Simulation summary

| Crystal | Method | Remark | Result |
|---|---|---|---|
| Ca4As2O(001) [I4/mmm] covered by MoB(001) [I4_1/amd] | r2SCAN+rVV10 | this method failed a lab check: work of separation | work of separation 1.34 J m⁻² |
| Cr2AlC(0001) [P6_3/mmc] covered by Ni2Si(001) [Pnma] | r2SCAN+rVV10 | - | work of separation 4.64 J m⁻²; minimum distance across the interface d_min 2.33 Å; ΔΦ (Ni2Si relative to Cr2AlC) 0.270 eV |